First-principles data

| formula | space group | functional | remark | result |
|---|---|---|---|---|
| NbW | Cmmm | AM05 | - | cell volume V (4 atoms) 65.50 Å³; volume per atom 16.37 Å³ |
| SrCaCu2Ga2 | P-3m1 | MACE-MPA-0 (machine-learned potential) | - | cell volume V 134.6 Å³; number of atoms in the cell 6; volume per atom 22.43 Å³ |
| La2Lu10Mg9Ga4Ge5Ta2O48 | I-4 | HSEsol | - | cell volume V (160 atoms) 1856 Å³ |
| tetragonal bismuth oxybromide | P4/nmm | optB88-vdW | - | cell volume V (Z = 2) 130.3 Å³ |
| La2Pt3P | Fmmm | DFT (r2SCAN) | - | cell volume V 1061 Å³; number of atoms in the cell 48; volume per atom 22.10 Å³ |
| MgHfSn2 | R-3m | DFT (r2SCAN) | - | cell volume V (hexagonal axes) 272.1 Å³; number of atoms in the cell 12; volume per atom 22.67 Å³ |
| ZrSi5N8 | R-3m | PET-MAD-S 1.6+D3(BJ) (machine-learned potential) | - | cell volume V (hexagonal axes) 384.1 Å³; number of atoms in the cell 42 |
| FeNi5Te6 | R-3 | DFT (r2SCAN) | doubtful | cell volume V (hexagonal axes, Z = 3) 687.2 Å³; volume per atom 19.09 Å³ |
| YScGa | P4/nmm | HSEsol | - | cell volume V (6 atoms) 141.4 Å³ |
| BaFe2O3(OH)2·9H2O | P-1 | HSE06+D3 | - | cell volume V (Z = 2) 667.5 Å³; volume per atom 9.020 Å³ |
| Al2PAs | P-4m2 | PET-MAD-S 1.6 (machine-learned potential) | - | cell volume V (4 atoms) 86.81 Å³ |
| HgAlSbTe | R3m | DFT (LDA) | - | cell volume V (hexagonal axes, 12 atoms) 371.3 Å³; volume per atom 30.94 Å³ |
| LuTaSe4 | P2/c | hybrid DFT (HSE06) | - | cell volume V (12 atoms) 293.9 Å³; volume per atom 24.49 Å³ |
| TiTaIrCo5 | Pmm2 | DFT-PBEsol | - | cell volume V 94.69 Å³; number of atoms in the cell 8; volume per atom 11.84 Å³ |
| normal spinel magnesium orthotitanate | - | rigid-ion Morse (force field) | - | cell volume V 605.3 Å³; number of atoms in the cell 56; volume per atom 10.81 Å³ |
| LaMg4Ge3 | P4/mmm | vdW-DF-C09 | - | cell volume V 176.1 Å³; number of formula units Z 1 |
| Mg2LiCd3Cu2 | C222 | DFT (r2SCAN) | - | cell volume V (Z = 2) 275.9 Å³ |
| α-cristobalite silica | - | MACE-MPA-0+D3(BJ) (machine-learned potential) | - | cell volume V 168.2 Å³; number of formula units Z 4 |
| half-Heusler MnPtSn | - | SCAN | - | cell volume V 234.7 Å³; number of formula units Z 4; volume per atom 19.56 Å³ |
| PdPb2 | I4/mcm | AM05 | - | cell volume V 275.4 Å³; number of formula units Z 4 |
| NaCl-type lanthanum monosulfide | - | r2SCAN+rVV10 | - | cell volume V (Z = 4) 201.9 Å³ |
| TiV2Co3Sb3 | Imm2 | DFT-PBE | - | cell volume V 300.2 Å³; number of formula units Z 2 |
| beta-MoGe2 | I4/mmm | r2SCAN-L | - | cell volume V 91.89 Å³; number of atoms in the cell 6 |
| CaCdSi2O6 | C2/c | DFT (r2SCAN) | - | cell volume V (Z = 4) 488.0 Å³ |